First-principles data

According to r2SCAN+rVV10, CsTl6Bi2 in P4/mmm has an ε″ (interband, 0.5 eV) of 47, an ε″ (interband, 0.75 eV) of 31, an ε″ (interband, 1 eV) of 29, an ε″ (interband, 1.25 eV) of 29, an ε″ (interband, 1.5 eV) of 28 and an ε″ (interband, 2 eV) of 24. At the r²SCAN level, V2WSi2 in P4/mbm shows an ε″ (interband, 3 eV) of 17 and an ε″ (interband, 5 eV) of 9.6.